DFT results

Cu2P2Th [P-3m1]; r2SCAN; Hill-averaged shear modulus GH: 34.28 GPa; Hill-averaged Young's modulus: 92.66 GPa; stiffness matrix element C33: 222.3 GPa; stiffness matrix element C44: 10.55 GPa; Poisson's ratio (Voigt–Reuss–Hill average): 0.351
ScS (100) (Fm-3m) on a RuAl2 (101) (Fddd) substrate; r2SCAN+rVV10 with HSE06 band edges (remark: this method failed a lab check: a barrier's change between two metals on one substrate); n-type SBH: 0.84 eV; p-type SBH: -0.24 eV
BF4In [Pnma]; r2SCAN (remark: without LO-TO splitting); ω_max(Γ): 1136 cm⁻¹
Ga2NSn2Y2 [I4/mmm], on the lattice of Y2Ga2Ge2N; r2SCAN; nearest-neighbor distance averaged over all atoms: 2.382 Å; ⟨d⟩ from the Sn site to its 9 NNs: 2.968 Å
Pd3Si2Zr [P6/mmm]; PBEsol; wavenumber of the lowest-lying optical phonon at the Brillouin zone centre (negative if imaginary): -37.78 cm⁻¹
NbO8Rb3 [I-42m]; r2SCAN; density ρ: 3.95 g/cm³; ΔE vs. competing phases: 80 meV per atom; cohesive energy: 4.14 eV atom⁻¹
Mg4SiS6 [Cc]; r2SCAN; hole effective mass at 2° from the a axis: 0.69 mₑ; mh* (∥ b): 1.4 mₑ; effective hole mass along a direction tilted 2° from the normal to the a–b plane: 6.0 mₑ
AlCuHf [P4/nmm], on the lattice of HfCuSn; PBEsol (remark: doubtful: two programs disagree under PBEsol); c-axis resistivity–mean free path product: 27.61 10⁻¹⁶ Ω m²
F8GeHg2 [C2/m]; r2SCAN; conduction-band density-of-states effective mass: 0.43 mₑ; effective DOS Nc (T = 300 K): 7e+18 per cm³; CB1–CB2 separation: 2.77 eV; valence-band hole effective mass: 2.9 mₑ; m*_DOS,h: 18 mₑ; Nv at 300 K: 2e+21 per cm³
C6H5IN2O2 [P-1]; r2SCAN + SOC; valence-band spin-splitting energy: 0.00 meV; linear spin-splitting coefficient for holes: 0.00 eV Å; SOC-induced conduction-band spin splitting: 0.00 meV; conduction-band spin-splitting coefficient α: 0.00 eV Å
PtAg2CuAl4 [P3m1]; vdW-DF-C09; V/N: 16 Å³ per atom
InGaN (In fraction 0.125)/GaN on Al0.125Ga0.875N(0001); HSE06 + SOC (remark: this method failed a lab check: barrier for holes); valence band offset Ev(In0.125Ga0.875N) − Ev(GaN): 0.159 eV
InAl2As2Sb [Cm]; DD-r2SCANH; theoretical band gap: 1.7 eV
NiPd2Sb4 [C2/m]; r2SCAN; modulus of the palladium nuclear quadrupole coupling e²Qq/h: 42.4 MHz; highest NQR transition frequency for Pd: 12.2 MHz
AlFe2O7Sr2Y [Ima2]; r2SCAN+U; Vzz(Fe): -9.35 ×10²¹ V/m²; Fe quadrupolar asymmetry parameter ηQ: 0.36; Vzz(Al): -2.68 ×10²¹ V/m²; Al quadrupolar asymmetry parameter ηQ: 0.22; modulus of the aluminum nuclear quadrupole coupling e²Qq/h: 9.50 MHz; highest NQR transition frequency for Al: 2.82 MHz
Ir3Ru5 [Pmm2]; r2SCAN; V/N: 14 Å³ per atom
CuAl3SiAs4Te [P1], temperature: 300; HSE06; maximum directional lattice thermal conductivity κ_lat at T = 300 K (BTE with HSE06 force constants): 15.11 W m-1 K-1; HSE06-BTE average κ_lat at 300 K with no isotope scattering: 14.78 W m-1 K-1; four-phonon scattering fraction for heat-carrying phonons at 300 K (BTE, HSE06): 8.4 %; phonon MFP at 50% of cumulative κL at 300 K from the HSE06 Boltzmann transport equation: 317.2 nm; BTE-calculated a-axis lattice thermal conductivity κL at T = 300 K at the HSE06 level: 14.63 W m-1 K-1; κL along b at 300 K (BTE, HSE06): 14.54 W m-1 K-1
double perovskite Ba2LiO6Re; Meep, on r2SCAN+rVV10 with the gap of HSE06; metalens zone efficiency at 532 nm: 49 %
fluorite CaF2, F-vacancy pair (F_i–V_Ca); PBE0 (remark: v_Ca–F_i(-3) may not be converged); (2-/3-) charge transition level above the VBM: 3.56 eV
Ga2I8V [C2/m]; HSE06; size of the largest magnetic moment inside any vanadium atomic sphere: 2.68 μB
ordered Mg0.4Zn0.6Se0.2S0.8 [I-4m2]; r2SCAN+rVV10; ε_STH − ε_VBM: 0.82 eV; stabilisation energy of the self-trapped hole relative to the delocalised hole: 0.05 eV
Co2MnSe4 [C2/m]; r2SCAN; density ρ: 6.405 g/cm³; nearest-neighbor distance averaged over all atoms: 2.428 Å; unit-cell parameter a: 12.80 Å; lattice constant b: 3.612 Å; unit-cell parameter c: 6.248 Å; β (conventional cell): 118.7 deg
SbTeU [P4/nmm], (1 0 0) facet, 8.5 Å film; r2SCAN; magnetization M: 0.9 μB/atom
As2NiZr6 [P-62m]; r2SCAN; ρλ product along the least favorable axis: 35.3 ×10⁻¹⁶ Ω m²